Calculated properties

[r2SCAN with HSE06 band edges] zinc-blende ZnS, Fe_Zn, in the growth environment that most promotes this defect: formation energy with Fermi level at valence band top (charge +1) = -0.83 eV, formation energy with Fermi level at valence band top (charge 0) = 0.26 eV, formation energy with Fermi level at valence band top (charge -1) = 3.14 eV
[r2SCAN with HSE06 band edges] wolframite-type InVO₄, F_O, at (x, y, z) = (0.29, 0.4, 0.04), Wyckoff 4g (remark: further charges may be stable): transition level above valence band (+1/0) = 2.56 eV, transition level below conduction band (+1/0) = 0.48 eV
[HSE06 with spin–orbit coupling] LiNbO3-type PbZnO₃, n-type conduction: Seebeck coefficient at 300 K (doping 1e+18 per cm³) = -286 μV/K, Seebeck coefficient at 300 K (doping 1e+19 per cm³) = -115 μV/K, Seebeck coefficient at 300 K (doping 1e+20 per cm³) = -30 μV/K
[r2SCAN with spin–orbit coupling] Co₃Ni₃Pt [P6₃/m]: spin magnetisation = 1.23 T
[optB88-vdW] WCu₇ [Fm3̄m]: volume = 12.5 Å³ per atom
[r²SCAN] Fe₄NiGa₂ [R3̄m]: nearest neighbours (Fe–Fe) = 2.40 Å, nearest neighbours (Fe–Ni) = 2.48 Å, nearest neighbours (Fe–Ga) = 2.49 Å
[r²SCAN] LaBi₃ [I4/mmm], Bi 4f core level, reference: bismuth, in space group 166: binding energy from the Fermi level = 156.49 eV, binding energy shift = -0.51 eV, initial state part of the shift = -0.12 eV, screening part of the shift = -0.38 eV
[r²SCAN] La₃Ir₄P₄ [Immm]: elastic constant (C44) = 84.6 GPa, elastic constant (C55) = 75.9 GPa, elastic constant (C66) = 93.3 GPa